{"compound": "Zn14Ta13S15", "space_group": "P-4m2", "system": "wavelength: 555, thickness: 200", "method": "r2SCAN, for the best-conducting or the mean polarisation", "remark": "above a zero of ε1 at 1.26 eV that is too damped to count", "first plasmon energy E_p (best-conducting or mean polarisation) [eV]": 19.40}